{"formula": "orthorhombic TaRhS4", "sg": "Pmn21", "xc": "r2SCAN+rVV10", "gap slope with pressure [meV/GPa]": -42.1, "computed gap slope with log volume [eV]": 1.45, "computed least direct gap slope with log volume [eV]": 1.61, "hydrostatic bulk modulus [GPa]": 34.4}
{"formula": "orthorhombic Tl2TiO3", "sg": "Pnma", "case": "at 300 kelvin", "xc": "r2SCAN meta-GGA", "lattice thermal conductivity [W/(m K)]": 1.0, "isotopically pure lattice thermal conductivity [W/(m K)]": 1.0, "lattice thermal conductivity in 100 nm grains [W/(m K)]": 0.90, "lattice thermal diffusivity [mm²/s]": 0.57, "isochoric heat capacity [MJ/(m³ K)]": 1.79, "heat capacity weighted anharmonic linewidth percent of frequency": 6.1}
{"formula": "cubic Mg6ZrO8", "sg": "Fm-3m", "case": "point defect Cl(O), at (0.24, 0, 0), Wyckoff 24e, for the growth condition that minimizes the defect's E_f", "xc": "r2SCAN with HSE06 band edges", "remark": "further charges may be stable; The perfect crystal gains by a distortion that a defect or a carrier set off in another calculation, so it is probably unstable at 0 K, and these numbers are for the undistorted form", "formation energy with Fermi level in mid gap [eV]": 0.28}
{"formula": "Ag2HfCl6", "case": "neutral Ag vacancy in a sheet, 36-atom cell", "xc": "r2SCAN meta-GGA", "computed widest gap near the Fermi level [eV]": 3.122, "computed gap between filled and empty levels [eV]": 0.000}